Simulation summary

With WC, we obtain for AgAu4Sn in F-43m a cell volume (24 atoms) of 469.9 Å³. With PBEsol, we obtain for AlGaAs2 in Cm a cell volume (8 atoms) of 183.9 Å³. With r2SCAN, we obtain for LuMoO4Cl in P-1 a cell volume of 234.1 Å³ and a number of formula units Z of 2. Calculations on BiCdO2Br in Amm2 with r²SCAN+rVV10 yield a cell volume (10 atoms) of 198.6 Å³. With r²SCAN+U, we obtain for CuMgO2 in I41/amd a cell volume of 309.1 Å³ and a number of formula units Z of 8. With r²SCAN+D3(BJ), we obtain for POBr3 in Pmn21 a cell volume of 320.5 Å³ and a number of formula units Z of 2. Calculations on LiPO3 in R3m with PBE+D3 yield a cell volume (hexagonal axes) of 208.2 Å³ and a number of formula units Z of 3. With PET-OMat-S (machine-learned potential), we obtain for RbCrTe2 in R3m a cell volume (hexagonal axes, Z = 3) of 376.3 Å³. Calculations on Ti2NbC in C2/m with MACE-MPA-0 (machine-learned potential) yield a cell volume of 114.7 Å³, a number of formula units Z of 2 and a volume per atom of 14.33 Å³. Calculations on MnFe2(PO4)2·2H2O in P-1 with r²SCAN+U yield a cell volume of 176.9 Å³, a number of atoms in the cell of 19 and a volume per atom of 9.310 Å³. With PBE+U, we obtain for Cu2MnSiO4 in Pc a cell volume of 204.8 Å³ and a number of atoms in the cell of 16. Calculations on Tl4PbTe3 in I4/mcm with rev-vdW-DF2 yield a cell volume (Z = 4) of 1048 Å³.